## KHS (P21/m)
r2SCAN+rVV10 results
unit cell volume (6 atoms): 134.5 Å³

## Re2CoSn3 (Cmmm)
vdW-DF-C09 results
unit cell volume: 232.0 Å³
number of atoms in the cell: 12

## CaPdUO6 (P-31c)
r2SCAN meta-GGA results
unit cell volume: 249.1 Å³
number of atoms in the cell: 18

## Ni2GaAl (Fm-3m)
r2SCAN meta-GGA results
unit cell volume (16 atoms): 188.6 Å³
volume per atom: 11.79 Å³

## Y4CoCuS2 (Amm2)
WC results
unit cell volume: 325.6 Å³
number of atoms in the cell: 16

## FePtNi2 (F222)
GGA-PBEsol results
unit cell volume (Z = 4): 190.7 Å³

## CdHg5Se3Te3 (P3m1)
SG4 results
unit cell volume: 380.6 Å³
number of formula units Z: 1

## Ga2Al2Sb3As (Fmm2)
PET-OMat-S (machine-learned potential) results
unit cell volume: 909.8 Å³
number of atoms in the cell: 32

## Ni3Pd3Sn2 (Pmmm)
r2SCAN meta-GGA results
unit cell volume: 114.8 Å³
number of atoms in the cell: 8
volume per atom: 14.35 Å³

## Cs2Ca2PAs (P4mm)
MACE-MPA-0 (machine-learned potential) results
unit cell volume (6 atoms): 210.9 Å³

## Pd5In4Ga (P4/mmm)
r2SCAN meta-GGA results
unit cell volume: 168.6 Å³
number of formula units Z: 1
volume per atom: 16.86 Å³

## Na13Nb4O17 (P-1)
r2SCAN meta-GGA results
unit cell volume: 827.6 Å³
number of formula units Z: 2

## CaMg3Sc2Ag6 (I4mm)
PET-OMAD-S (machine-learned potential) results
unit cell volume: 465.3 Å³
number of atoms in the cell: 24

## LaTi2ScO6 (Cm)
SevenNet-l3i5 (machine-learned potential) results
unit cell volume: 250.4 Å³
number of formula units Z: 2
volume per atom: 12.52 Å³

## V4InGaC2 (P-6m2)
r2SCAN meta-GGA results
unit cell volume: 100.1 Å³
number of formula units Z: 1

## K2SrCdSb2 (Pmc21)
PET-MAD-S 1.6 (machine-learned potential) results
unit cell volume (12 atoms): 403.0 Å³

## HfTiVN3 (I4mm)
GGA-PBEsol results
unit cell volume: 118.9 Å³
number of atoms in the cell: 12

## In2Al3As4Sb (R3m)
GGA-PBEsol results
unit cell volume (hexagonal axes, 30 atoms): 784.8 Å³
volume per atom: 26.16 Å³

## K6PdSi2 (R-3m)
r2SCAN meta-GGA results
unit cell volume (hexagonal axes, 27 atoms): 945.8 Å³

## Ag5Sn2 (P-1)
GGA-PBEsol results
unit cell volume: 130.9 Å³
number of formula units Z: 1

## MnPtNi2 (Cmmm)
GGA-PBEsol results
remark: not the ground state
unit cell volume (Z = 2): 98.36 Å³

## Cs4Zr3Se14 (C2/c)
r2SCAN+rVV10 results
unit cell volume: 2685 Å³
number of formula units Z: 4
volume per atom: 31.96 Å³

## HgSn4S5 (R-3m)
DFT-LDA results
unit cell volume (hexagonal axes, 30 atoms): 673.4 Å³

## YGeI (P-3m1)
r2SCAN+rVV10 results
unit cell volume: 176.3 Å³
number of atoms in the cell: 6
volume per atom: 29.38 Å³